Simulation summary

monoclinic LiCaPuO5 (No. 15) by r2SCAN+U -> computed min. direct gap 1.93 eV, computed band gap with SOC 1.47 eV
orthorhombic ScHf2P (No. 63) by DFT (r2SCAN) -> K_0 117 GPa